Task: estimate the DFT-r2SCAN result for BaBiGaO4 (P21/m).
Answer: conduction-band effective mass 1.00 m_e

Task: estimate the r²SCAN + SOC result for rhombohedral ordered Sn0.125Ge0.875Te (R3m, No. 160) (remark: The undoped crystal's own electrons and holes change the coefficient by 10 μV/K or more up to 10¹⁸ per cm³ at 600 K and up to 10¹⁹ at 900 K, and the second set's often at heavier doping and lower temperature too. Those values hang on the gap, and on giving electrons and holes the same relaxation time. r2SCAN usually makes a gap too narrow. HSE06 gives these bands a gap of 0.53 eV).
Answer: intrinsic conductivity normalised by the relaxation time τ at 300 K 0.0014 ×10¹⁸ per Ω m s, intrinsic conductivity normalised by the relaxation time τ at 600 K 0.19 ×10¹⁸ per Ω m s and intrinsic conductivity normalised by the relaxation time τ at 900 K 1.4 ×10¹⁸ per Ω m s

Task: estimate the r²SCAN+rVV10 result for triclinic HfZrO4(001) [baddeleyite (001)] on top of Ta3I7(001).
Answer: work of separation W_sep 0.243 J/m², shortest interatomic distance across the interface 2.92 Å and interface dipole barrier 0.758 eV

Q: What does DFT-r2SCAN give for NaGaO2 (R-3m) (at 600 K)?
A: The lattice thermal conductivity is 5.7 W/(m K), the monoisotopic lattice thermal conductivity is 5.8 W/(m K), the phonon thermal conductivity for a grain size of 100 nm is 4.8 W/(m K), the lattice thermal diffusivity (D_lat) is 1.5 mm²/s, the CV per unit volume is 3.81 MJ/(m³ K) and the anharmonic phonon linewidth as a percentage of phonon frequency (weighted by heat capacity) is 5.4.

Task: estimate the DFT-r2SCAN result for FeNbN (P4/nmm).
Answer: absorptive part of the interband relative permittivity at 0.5 eV 32, absorptive part of the interband relative permittivity at 0.75 eV 25, absorptive part of the interband relative permittivity at 1 eV 19, absorptive part of the interband relative permittivity at 1.25 eV 20, absorptive part of the interband relative permittivity at 1.5 eV 25 and absorptive part of the interband relative permittivity at 2 eV 18

Q: What does DFT-r2SCAN give for tetragonal Mg-Ag-Bi compound Mg2AgBi (P4/mmm, No. 123)?
A: The mean Mg Bader volume is 7.6 Å3, the mean Ag Bader volume is 31.9 Å3 and the mean Bi Bader volume is 41.2 Å3.

Task: estimate the r²SCAN+rVV10 result for Pm-3n V3Sn(100) on R-3m SrZrN2(10-14) (remark: this method failed a lab check: work of separation).
Answer: work of separation W_sep 1.94 J/m²

Q: What does r²SCAN+rVV10 give for monoclinic CdAg2GeTe2Se2 (C2, No. 5)?
A: The mass density is 5.92 g/cc, the decomposition energy ΔEd (compound minus competing phases) is 34 meV/atom and the cohesive energy Ec is 3.01 eV/atom.

Q: What does r²SCAN+rVV10 give for CsRb2IrBr6 (Pmmn)?
A: The Cs 5p orbital occupancy per atom is 6.0, the band center ε_5p − E_VBM of occupied Cs states is -8.16 eV, the Rb 4p orbital occupancy per atom is 6.0, the band center ε_4p − E_VBM of occupied Rb states is -10.31 eV, the Ir 5d orbital occupancy per atom is 7.6 and the band center ε_5d − E_VBM of occupied Ir states is -1.97 eV.

Task: estimate the DFT-r2SCAN result for a neutral vacancy on the Ta sublattice (V_Ta) (14-fold site) in tetragonal Ta-Nb-Fe compound Ta3Nb4Fe (P4/mmm, No. 123) (32-atom supercell).
Answer: mean density of states in a window of roughly ±0.4 eV centred on EF 1.117 states/eV per atom, degree of spin polarisation around EF -0.40 % and max. atomic spin moment ms 2.321 Bohr magnetons

Q: What does DFT (LDA) give for a (100)-oriented tetragonal Mn-Hg compound Mn2Hg5 surface (P4/mbm, No. 127) (4.9 Å thick film) (remark: doubtful: it includes the strain energy of another functional's geometry)?
A: The E_surf is 1.51 J/m².

Q: What does DFT-PBEsol give for monoclinic Al3GaN3As (Cm, No. 8) (at a pressure of 4 GPa)?
A: The lowest zone-centre optic mode frequency (negative when imaginary) is 96.18 1/cm.

Task: estimate the r²SCAN+rVV10 result for hexagonal Rb3OI (P63/mmc, No. 194).
Answer: one-dimensional rms displacement of Rb atoms at 0 K 0.060 Å, one-dimensional rms displacement of O atoms at 0 K 0.071 Å and one-dimensional rms displacement of I atoms at 0 K 0.054 Å

Task: estimate the DFT-HSE06 result for rhombohedral yttrium magnesium telluride (Y2MgTe3) (R-3c, No. 167).
Answer: computed SOC-corrected band gap 0.00 eV

Q: What does DFT-r2SCAN give for hexagonal Zr-V-Ru compound Zr2V3Ru (P63/mmc, No. 194)?
A: The net spin moment is 0.00 μ_B/atom.

Task: estimate the DFT-HSE06 result for triclinic NiOF3 (P-1, No. 2).
Answer: maximum absolute local magnetic moment on Ni (atomic-sphere integration) 1.68 Bohr magnetons, maximum absolute local magnetic moment on O (atomic-sphere integration) 0.42 Bohr magnetons and maximum absolute local magnetic moment on F (atomic-sphere integration) 0.22 Bohr magnetons